Crystal & Case & Theory & Remark & Effective correlation energy U (charge +1) [eV] & Effective correlation energy U (charge 0) [eV] & Effective correlation energy U (charge -1) [eV] \\
\hline
amorphous SiO2 & C on O's site, mean over sites & DFT-HSE06 & this method failed its lab check; a learned potential made the glass; HSE06 spreads holes too much in silica & 1.28 & 2.68 & 1.47 \\